DFT results

lithium erbium sulfide LiErS2 in P63/mmc, hexagonal by hybrid DFT (HSE06) (remark: 4f levels left out) -> theoretical smallest valence-to-conduction band separation at the same k-point 3.39 eV
2H-WS2 by hybrid DFT (HSE06) -> theoretical smallest valence-to-conduction band separation at the same k-point 2.29 eV; vs measured: smallest direct gap = 1.98 eV (300 K, A exciton transition energy, exciton binding not added)
fcc Ca in Fm-3m by vdW-DF -> electronic density of states near the Fermi level (within about 0.2 eV) 1.206 states/eV per atom, isotropically averaged Drude plasma energy 4.395 eV, (ρλ)_avg over directions 12.01 10⁻¹⁶ Ω m²
body-centered cubic V by DFT (PBE) -> electronic density of states near the Fermi level (within about 0.2 eV) 1.789 states/eV per atom, average electron speed at the Fermi level 3.912 10⁵ m/s